First-principles data

r²SCAN with HSE06's shift gives a-Zn31.6Sn12.3O56.1 (remark: a learned potential made the glass) a refractive index at a wavelength of 633 nm of 2.066.
r²SCAN with HSE06's shift gives a-Si21.5Mg14.9Ti1.9O61.7 (remark: a learned potential made the glass) a refractive index at a wavelength of 633 nm of 1.619.
r²SCAN with HSE06's shift gives a-Ga31.6Mg10.5O57.9 (remark: a learned potential made the glass) a refractive index at a wavelength of 633 nm of 1.829.
r²SCAN with HSE06's shift gives a-In34.9Zn2.8Sn2.4O59.9 (remark: a learned potential made the glass) a refractive index at a wavelength of 633 nm of 2.139.
r²SCAN with HSE06's shift predicts that indium zinc gallium germanium oxide glass (In₀.₃₂Zn₀.₃Ga₀.₂₂Ge₀.₁₆O₁.₄₃) (remark: a learned potential made the glass) has a refractive index at a wavelength of 633 nm of 1.989.
r²SCAN with HSE06's shift gives a-SiB:H (62 at.% Si, 33 at.% B and 5 at.% H, density 2.071 g/cm³) (remark: a learned potential made the glass; this method failed a lab check: refractive index) a refractive index at a wavelength of 633 nm of 3.592.
r²SCAN with HSE06's shift predicts that a-Si:H (65 at.% Si and 35 at.% H, density 1.953 g/cm³) (remark: a learned potential made the glass; this method failed a lab check: refractive index) has a refractive index at a wavelength of 633 nm of 3.315.
r²SCAN with HSE06's shift gives a-In27.9Ga8.2Zn4.9O59 (remark: a learned potential made the glass) a refractive index at a wavelength of 633 nm of 2.103.